DFT results

PET-OMAD-S (machine-learned potential) run on Ta2O5 (Cmmm) finished: cell volume = 192.9 Å³, number of formula units Z = 2
DFT (LDA) run on half-Heusler NbCoSb (F-43m, #216) finished: cell volume = 203.5 Å³, number of formula units Z = 4, volume per atom = 16.96 Å³